Computed values

At the DFT (r2SCAN) level, OsNiNpU [F-43m, no. 216] shows a formation energy of -0.3 eV atom⁻¹.

According to DFT (r2SCAN), AuPd6Ti2 [C2/m, no. 12] has a formation energy of -0.5 eV atom⁻¹.

At the DFT (r2SCAN) level, Os2B3 [P63/mmc] shows a formation energy of -0.3 eV atom⁻¹.

According to DFT (r2SCAN), Ti7W8 [P42/mnm] has a formation energy of 0.1 eV atom⁻¹.

At the DFT (r2SCAN) level, Ta12NbO33 [C2] shows a formation energy of -3.0 eV atom⁻¹.

According to PBEsol+D3(BJ), CdZnOS [Cc, no. 9] (remark: doubtful: it includes the strain energy of another functional's geometry) has a formation energy of -1.0 eV atom⁻¹.

At the DFT (r2SCAN) level, BaZnCm2O5 [I4/mcm, no. 140] shows a formation energy of -3.0 eV atom⁻¹.

According to optPBE-vdW, a two-dimensional crystal of Sn2HfS3Se3 [R3, no. 146] (1 layer) (remark: doubtful: it includes the strain energy of another functional's geometry) has a formation energy of -0.6 eV atom⁻¹.

At the r2SCAN+rVV10 level, PaHCl6 [P-1, no. 2] shows a formation energy of -1.7 eV atom⁻¹.

At the DFT (r2SCAN) level, Os3UB2 [P6/mmm, no. 191] shows a formation energy of -0.4 eV atom⁻¹.

According to DFT (PBEsol), Co3Ag2Cu3 [P3m1] has a formation energy of 0.2 eV atom⁻¹.

According to hybrid DFT (HSE06), Li3AuZnAlAs3 [C2221] has a formation energy of -0.6 eV atom⁻¹.

At the DFT (r2SCAN) level, RhCoSb2 [Pmma, no. 51] shows a formation energy of -0.3 eV atom⁻¹.

According to DFT (r2SCAN), Mn3MgSeSTe2 [Cm, no. 8] has a formation energy of -0.9 eV atom⁻¹.

According to SevenNet-l3i5 (machine-learned potential), Sc2Ge [P63/mmc, no. 194] has a formation energy of -0.6 eV atom⁻¹.

At the MS0 level, Ni6CrSi [P4/mmm, no. 123] (remark: doubtful) shows a formation energy of -0.2 eV atom⁻¹.

At the mBEEF level, AlNiFeTi [F-43m, no. 216] shows a formation energy of -0.6 eV atom⁻¹.

According to r2SCAN+D3(BJ), a two-dimensional crystal of HfSe2 [R-3m, no. 166] (1 layer) has a formation energy of -1.5 eV atom⁻¹.

According to DFT (r2SCAN), Ce2CaB2N4 [Immm, no. 71] has a formation energy of -1.5 eV atom⁻¹.

At the PET-OMATPES (a learned potential that was trained on r2SCAN), at its own relaxed structure and not DFT's level, SnTiRh2 [I4/mmm, no. 139] shows a formation energy of -0.8 eV atom⁻¹.

According to DFT (r2SCAN), GaTi2ZrN [P4/mmm, no. 123] has a formation energy of -1.1 eV atom⁻¹.

At the DFT (r2SCAN) level, Lu2ZnGaGeAsO2 [R3m] shows a formation energy of -1.8 eV atom⁻¹.

According to r2SCAN+rVV10, Y2AsTe [P63/mmc, no. 194] has a formation energy of -1.8 eV atom⁻¹.

Experimentally, MgS (Fm-3m) has a formation enthalpy of -347 kJ/mol (298 K). At the r2SCAN+rVV10 level, MgS [F-43m] shows a formation energy of -1.6 eV atom⁻¹.